MgCu6Zn6 [No. 71] by DFT-r2SCAN -> Cu 3d electron count per atom (filled states) 9.8, occupied Cu 3d band center relative to the Fermi level -3.29 eV, Zn 3d electron count per atom (filled states) 10, occupied Zn 3d band center relative to the Fermi level -7.56 eV
Ni2Rh9Ir [No. 123] by DFT-r2SCAN -> Ni 3d electron count per atom (filled states) 8.7, occupied Ni 3d band center relative to the Fermi level -2.18 eV, Rh 4d electron count per atom (filled states) 8.2, occupied Rh 4d band center relative to the Fermi level -3.11 eV, Ir 5d electron count per atom (filled states) 7.8, occupied Ir 5d band center relative to the Fermi level -3.77 eV
WPt2Ge3 [No. 26] by DFT-r2SCAN -> W 5d electron count per atom (filled states) 5.2, occupied W 5d band center relative to the Fermi level -3.04 eV, Pt 5d electron count per atom (filled states) 8.9, occupied Pt 5d band center relative to the Fermi level -4.29 eV, Ge 4s electron count per atom (filled states) 1.4, occupied Ge 4s band center relative to the Fermi level -9.65 eV
BaPtAuAl5 [No. 44] by DFT-r2SCAN -> Al 3p electron count per atom (filled states) 2.3, occupied Al 3p band center relative to the Fermi level -3.58 eV
Ta2NbFe3 [No. 123] by DFT-r2SCAN -> Ta 5d electron count per atom (filled states) 4.0, occupied Ta 5d band center relative to the Fermi level -2.81 eV, Nb 4d electron count per atom (filled states) 4.3, occupied Nb 4d band center relative to the Fermi level -2.58 eV, Fe 3d electron count per atom (filled states) 6.8, occupied Fe 3d band center relative to the Fermi level -2.17 eV
Ca2Ni4GaSi3 [No. 115] by DFT-r2SCAN -> Ni 3d electron count per atom (filled states) 8.9, occupied Ni 3d band center relative to the Fermi level -2.21 eV, Ga 4s electron count per atom (filled states) 1.3, occupied Ga 4s band center relative to the Fermi level -6.77 eV, Ga 4p electron count per atom (filled states) 2.5, occupied Ga 4p band center relative to the Fermi level -3.47 eV
SrIn2Ge2 [No. 164] by DFT-r2SCAN -> In 5s electron count per atom (filled states) 1.0, occupied In 5s band center relative to the Fermi level -6.23 eV, In 5p electron count per atom (filled states) 1.8, occupied In 5p band center relative to the Fermi level -4.22 eV, Ge 4s electron count per atom (filled states) 1.4, occupied Ge 4s band center relative to the Fermi level -8.41 eV
K6Br2Cl3F [No. 12] by r2SCAN+rVV10 -> F 2p electron count per atom (filled states) 5.8, occupied F 2p band center relative to the valence band maximum -1.14 eV
AgInSnSe4 [No. 82] by r2SCAN+rVV10 -> Ag 4d electron count per atom (filled states) 9.8, occupied Ag 4d band center relative to the valence band maximum -2.97 eV, In 5s electron count per atom (filled states) 1.0, occupied In 5s band center relative to the valence band maximum -6.01 eV, In 5p electron count per atom (filled states) 1.6, Sn 5s electron count per atom (filled states) 1.3
KNaUF6 [No. 147] by r2SCAN+U -> F 2p electron count per atom (filled states) 5.6, occupied F 2p band center relative to the valence band maximum -4.30 eV
Ag4Au2Bi3 [No. 12] by DFT-r2SCAN -> Ag 4d electron count per atom (filled states) 9.8, occupied Ag 4d band center relative to the Fermi level -4.81 eV, Au 5d electron count per atom (filled states) 9.7, occupied Au 5d band center relative to the Fermi level -4.59 eV, Bi 6s electron count per atom (filled states) 1.9, occupied Bi 6s band center relative to the Fermi level -11.04 eV
C40 VSi2 [P6222] by DFT-r2SCAN -> V 3d electron count per atom (filled states) 4.2, occupied V 3d band center relative to the Fermi level -2.13 eV, Si 3p electron count per atom (filled states) 2.8, occupied Si 3p band center relative to the Fermi level -4.81 eV
MgMnAu2 [P4/mmm] by DFT-r2SCAN -> Mn 3d electron count per atom (filled states) 5.5, occupied Mn 3d band center relative to the Fermi level -3.50 eV, Au 5d electron count per atom (filled states) 9.8, occupied Au 5d band center relative to the Fermi level -5.11 eV
PaIrSn [F-43m] by DFT-r2SCAN -> Sn 5s electron count per atom (filled states) 1.3, occupied Sn 5s band center relative to the valence band maximum -7.42 eV, Sn 5p electron count per atom (filled states) 2.6, occupied Sn 5p band center relative to the valence band maximum -2.55 eV
Ba4CaSn3O12 [No. 229] by DFT-r2SCAN -> Ba 5p electron count per atom (filled states) 5.9, occupied Ba 5p band center relative to the Fermi level -10.46 eV, Sn 5s electron count per atom (filled states) 0.6, occupied Sn 5s band center relative to the Fermi level -6.03 eV, Sn 5p electron count per atom (filled states) 0.9, occupied Sn 5p band center relative to the Fermi level -3.36 eV
SrCaSn6 [No. 187] by DFT-r2SCAN -> Sn 5s electron count per atom (filled states) 1.7, occupied Sn 5s band center relative to the Fermi level -6.84 eV, Sn 5p electron count per atom (filled states) 2.7, occupied Sn 5p band center relative to the Fermi level -2.84 eV
ScNi4Si2 [No. 136] by DFT-r2SCAN -> Sc 3d electron count per atom (filled states) 2.0, occupied Sc 3d band center relative to the Fermi level -2.57 eV, Ni 3d electron count per atom (filled states) 8.9, occupied Ni 3d band center relative to the Fermi level -2.31 eV, Si 3p electron count per atom (filled states) 3.2, occupied Si 3p band center relative to the Fermi level -4.15 eV
C14H12INTe [No. 2] by r2SCAN+rVV10 -> C 2p electron count per atom (filled states) 2.8, occupied C 2p band center relative to the valence band maximum -5.00 eV, H 1s electron count per atom (filled states) 0.7, occupied H 1s band center relative to the valence band maximum -5.88 eV, N 2p electron count per atom (filled states) 3.3, occupied N 2p band center relative to the valence band maximum -5.40 eV
Nd2ONCl [No. 156] by DFT-r2SCAN -> Nd 5d electron count per atom (filled states) 1.6, occupied Nd 5d band center relative to the valence band maximum -2.34 eV, O 2p electron count per atom (filled states) 4.8, occupied O 2p band center relative to the valence band maximum -2.77 eV, N 2p electron count per atom (filled states) 4.0, occupied N 2p band center relative to the valence band maximum -0.67 eV
Tl2ThU3O12 [R-3m] by DFT-r2SCAN -> Tl 6s electron count per atom (filled states) 1.9, occupied Tl 6s band center relative to the valence band maximum -2.91 eV, Tl 6p electron count per atom (filled states) 0.4, occupied Tl 6p band center relative to the valence band maximum -2.10 eV, Th 6d electron count per atom (filled states) 1.3, occupied Th 6d band center relative to the valence band maximum -2.70 eV
Zr4VGa3 [No. 140] by DFT-r2SCAN -> Ga 4p electron count per atom (filled states) 2.5, occupied Ga 4p band center relative to the Fermi level -2.10 eV
In2BiTe [No. 166] by r2SCAN+rVV10 -> In 5s electron count per atom (filled states) 1.4, occupied In 5s band center relative to the Fermi level -5.00 eV, In 5p electron count per atom (filled states) 1.6, Bi 6s electron count per atom (filled states) 1.7, occupied Bi 6s band center relative to the Fermi level -10.77 eV, Bi 6p electron count per atom (filled states) 3.3
Rh4Ir4Pt5 [I4/m] by DFT-r2SCAN -> Rh 4d electron count per atom (filled states) 8.2, occupied Rh 4d band center relative to the Fermi level -3.03 eV, Ir 5d electron count per atom (filled states) 7.8, occupied Ir 5d band center relative to the Fermi level -3.83 eV, Pt 5d electron count per atom (filled states) 8.9, occupied Pt 5d band center relative to the Fermi level -3.88 eV
LaNi2Sn [No. 51] by DFT-r2SCAN -> Sn 5s electron count per atom (filled states) 1.4, occupied Sn 5s band center relative to the Fermi level -7.67 eV, Sn 5p electron count per atom (filled states) 2.9, occupied Sn 5p band center relative to the Fermi level -2.68 eV
BaMg3Pt2 [No. 12] by DFT-r2SCAN -> Ba 5p electron count per atom (filled states) 6.0, occupied Ba 5p band center relative to the Fermi level -13.65 eV, Pt 5d electron count per atom (filled states) 9.5, occupied Pt 5d band center relative to the Fermi level -3.06 eV
BaAg2SnTeS3 [No. 1] by r2SCAN+rVV10 -> Sn 5p electron count per atom (filled states) 2.1, Te 5s electron count per atom (filled states) 1.8, occupied Te 5s band center relative to the valence band maximum -11.53 eV, Te 5p electron count per atom (filled states) 4.7, occupied Te 5p band center relative to the valence band maximum -2.94 eV, S 3p electron count per atom (filled states) 4.9
RaSrAs6 [No. 8] by r2SCAN+rVV10 -> As 4s electron count per atom (filled states) 1.7, occupied As 4s band center relative to the Fermi level -11.29 eV, As 4p electron count per atom (filled states) 3.7, occupied As 4p band center relative to the Fermi level -3.50 eV
NiTeSe [No. 156] by r2SCAN+rVV10 -> Se 4p electron count per atom (filled states) 4.5, occupied Se 4p band center relative to the Fermi level -3.74 eV
ScIrGa5 [No. 123] by DFT-r2SCAN -> Ga 4p electron count per atom (filled states) 2.1, occupied Ga 4p band center relative to the Fermi level -4.09 eV
C11H12ClN3O [No. 2] by r2SCAN+rVV10 -> C 2p electron count per atom (filled states) 2.8, occupied C 2p band center relative to the valence band maximum -5.16 eV, H 1s electron count per atom (filled states) 0.6, occupied H 1s band center relative to the valence band maximum -5.93 eV, O 2p electron count per atom (filled states) 5.0, occupied O 2p band center relative to the valence band maximum -3.45 eV
KPtAgH6 [P312] by DFT-r2SCAN -> H 1s electron count per atom (filled states) 1.3, occupied H 1s band center relative to the valence band maximum -3.71 eV
Tl3CeTe3 [P21/m] by r2SCAN+rVV10 -> Tl 6s electron count per atom (filled states) 1.8, occupied Tl 6s band center relative to the valence band maximum -5.38 eV, Tl 6p electron count per atom (filled states) 1.1, Ce 5d electron count per atom (filled states) 1.8, Ce 4f electron count per atom (filled states) 1.2, occupied Ce 4f band center relative to the valence band maximum -0.15 eV